Computed values

crystal & symmetry & functional & result \\
\hline
monoclinic Sr4CmTi5O15 & C2/m, monoclinic & r2SCAN+U & Drude plasma energy ħΩ_p 1.82 eV; rms Fermi velocity ⟨v_F²⟩^(1/2) 3.21 ×10⁵ m/s; bulk resistivity × electron mean free path 50.4 ×10⁻¹⁶ Ω m²; ħω_p,min 1.76 eV; highest plasma frequency ωp in any direction 1.90 eV; ρ0λ along the best axis 46.9 ×10⁻¹⁶ Ω m² \\
orthorhombic Sc6PtCu5 & Cmmm, orthorhombic & DFT-r2SCAN & Drude plasma energy ħΩ_p 4.08 eV; rms Fermi velocity ⟨v_F²⟩^(1/2) 4.34 ×10⁵ m/s; bulk resistivity × electron mean free path 13.8 ×10⁻¹⁶ Ω m²; ħω_p,min 3.68 eV; highest plasma frequency ωp in any direction 4.66 eV; ρ0λ along the best axis 11.2 ×10⁻¹⁶ Ω m² \\
tetragonal SrPtGeSi2 & I4mm, tetragonal & DFT-r2SCAN & Drude plasma energy ħΩ_p 4.57 eV; rms Fermi velocity ⟨v_F²⟩^(1/2) 7.20 ×10⁵ m/s; bulk resistivity × electron mean free path 18.0 ×10⁻¹⁶ Ω m²; ħω_p,min 3.87 eV; highest plasma frequency ωp in any direction 4.88 eV; ρ0λ along the best axis 16.6 ×10⁻¹⁶ Ω m² \\
hexagonal Zr4C3As & P63/mmc, hexagonal & DFT-r2SCAN & Drude plasma energy ħΩ_p 3.84 eV; rms Fermi velocity ⟨v_F²⟩^(1/2) 6.05 ×10⁵ m/s; bulk resistivity × electron mean free path 20.6 ×10⁻¹⁶ Ω m²; ħω_p,min 2.03 eV; highest plasma frequency ωp in any direction 4.48 eV; ρ0λ along the best axis 15.1 ×10⁻¹⁶ Ω m² \\
monoclinic La6Sb2Se3S & C2/m, monoclinic & r2SCAN+rVV10 & Drude plasma energy ħΩ_p 2.95 eV; rms Fermi velocity ⟨v_F²⟩^(1/2) 4.73 ×10⁵ m/s; bulk resistivity × electron mean free path 28.3 ×10⁻¹⁶ Ω m²; ħω_p,min 2.74 eV; highest plasma frequency ωp in any direction 3.07 eV; ρ0λ along the best axis 26.8 ×10⁻¹⁶ Ω m² \\
cubic MnNi7 & Fm-3m, cubic & DFT-r2SCAN & Drude plasma energy ħΩ_p 6.35 eV; rms Fermi velocity ⟨v_F²⟩^(1/2) 4.20 ×10⁵ m/s; bulk resistivity × electron mean free path 6.42 ×10⁻¹⁶ Ω m²; spin polarization of the current 39 % \\
orthorhombic Sr2Ag3Au & Fmmm, orthorhombic & DFT-r2SCAN & Drude plasma energy ħΩ_p 4.58 eV; rms Fermi velocity ⟨v_F²⟩^(1/2) 7.97 ×10⁵ m/s; bulk resistivity × electron mean free path 19.5 ×10⁻¹⁶ Ω m²; ħω_p,min 3.96 eV; highest plasma frequency ωp in any direction 4.94 eV; ρ0λ along the best axis 17.0 ×10⁻¹⁶ Ω m² \\
tetragonal Y5Rh4Ga & P4/mmm, tetragonal & DFT-r2SCAN & Drude plasma energy ħΩ_p 3.84 eV; rms Fermi velocity ⟨v_F²⟩^(1/2) 4.97 ×10⁵ m/s; bulk resistivity × electron mean free path 18.3 ×10⁻¹⁶ Ω m²; ħω_p,min 3.76 eV; highest plasma frequency ωp in any direction 3.98 eV; ρ0λ along the best axis 17.9 ×10⁻¹⁶ Ω m² \\
monoclinic K2Pd2US4 & C2/m, monoclinic & DFT-r2SCAN & Drude plasma energy ħΩ_p 0.74 eV; rms Fermi velocity ⟨v_F²⟩^(1/2) 1.83 ×10⁵ m/s; bulk resistivity × electron mean free path 182 ×10⁻¹⁶ Ω m²; ħω_p,min 0.14 eV; highest plasma frequency ωp in any direction 1.15 eV; ρ0λ along the best axis 76.3 ×10⁻¹⁶ Ω m² \\
rhombohedral Ca2Rh3As & R-3m, rhombohedral & DFT-r2SCAN & Drude plasma energy ħΩ_p 3.82 eV; rms Fermi velocity ⟨v_F²⟩^(1/2) 4.46 ×10⁵ m/s; bulk resistivity × electron mean free path 16.3 ×10⁻¹⁶ Ω m²; ħω_p,min 3.63 eV; highest plasma frequency ωp in any direction 4.18 eV; ρ0λ along the best axis 15.1 ×10⁻¹⁶ Ω m² \\
rhombohedral Pd4Zn3In & R-3m, rhombohedral & DFT-r2SCAN & Drude plasma energy ħΩ_p 7.09 eV; rms Fermi velocity ⟨v_F²⟩^(1/2) 8.82 ×10⁵ m/s; bulk resistivity × electron mean free path 8.94 ×10⁻¹⁶ Ω m²; ħω_p,min 6.99 eV; highest plasma frequency ωp in any direction 7.14 eV; ρ0λ along the best axis 8.85 ×10⁻¹⁶ Ω m² \\
monoclinic Ag5SbSe5 & C2/m, monoclinic & DFT-r2SCAN & Drude plasma energy ħΩ_p 3.14 eV; rms Fermi velocity ⟨v_F²⟩^(1/2) 4.77 ×10⁵ m/s; bulk resistivity × electron mean free path 25.1 ×10⁻¹⁶ Ω m²; ħω_p,min 2.31 eV; highest plasma frequency ωp in any direction 3.93 eV; ρ0λ along the best axis 16.3 ×10⁻¹⁶ Ω m² \\
orthorhombic HfNiRhAu & Pmmm, orthorhombic & DFT-r2SCAN & Drude plasma energy ħΩ_p 2.50 eV; rms Fermi velocity ⟨v_F²⟩^(1/2) 4.92 ×10⁵ m/s; bulk resistivity × electron mean free path 49.5 ×10⁻¹⁶ Ω m²; ħω_p,min 2.31 eV; highest plasma frequency ωp in any direction 2.70 eV; ρ0λ along the best axis 46.9 ×10⁻¹⁶ Ω m² \\
SmIr2Ge2 & P4/nmm & DFT-r2SCAN & Drude plasma energy ħΩ_p 4.00 eV; rms Fermi velocity ⟨v_F²⟩^(1/2) 4.87 ×10⁵ m/s; bulk resistivity × electron mean free path 16.2 ×10⁻¹⁶ Ω m²; ħω_p,min 2.14 eV; highest plasma frequency ωp in any direction 4.66 eV; ρ0λ along the best axis 12.2 ×10⁻¹⁶ Ω m² \\
rhombohedral Ca3Au4Sn & R-3m, rhombohedral & DFT-r2SCAN & Drude plasma energy ħΩ_p 4.03 eV; rms Fermi velocity ⟨v_F²⟩^(1/2) 5.67 ×10⁵ m/s; bulk resistivity × electron mean free path 18.8 ×10⁻¹⁶ Ω m²; ħω_p,min 3.80 eV; highest plasma frequency ωp in any direction 4.14 eV; ρ0λ along the best axis 17.8 ×10⁻¹⁶ Ω m² \\
orthorhombic YRh2B & Cmcm, orthorhombic & DFT-r2SCAN & Drude plasma energy ħΩ_p 2.91 eV; rms Fermi velocity ⟨v_F²⟩^(1/2) 4.12 ×10⁵ m/s; bulk resistivity × electron mean free path 26.9 ×10⁻¹⁶ Ω m²; ħω_p,min 2.88 eV; highest plasma frequency ωp in any direction 2.95 eV; ρ0λ along the best axis 25.6 ×10⁻¹⁶ Ω m² \\